PET-OMat-S (machine-learned potential) run on trigonal InMnVF6 (P312, No. 149) finished: incompressibility = 30 GPa
r2SCAN+rVV10 shifted to the HSE06 gap run on K3Pr2HoSe6 (C2/m) finished: refractive index at 589 nm normal to the ab plane = 2.32, refractive index at 589 nm for light polarized along b = 2.51, index of refraction for a-polarized light (589 nm) = 2.51
PBEsol run on tetragonal Y2CoNi4Si3 (P-4m2, No. 115), under uniaxial strain of +2% in the [100] direction finished: DOS within ~0.2 eV of E_F = 0.822 states/eV per atom, degree of spin polarisation around E_F = -20.67 %, maximum local spin moment = 1.525 μB, elastic strain energy = 2.844 meV per atom, uniaxial tensile stress (negative in compression) = 3.199 GPa
r2SCAN+rVV10 run on orthorhombic Ba2AuUS5 (Cmc21, No. 36) finished: magnetic moment = 0.15 μ_B/atom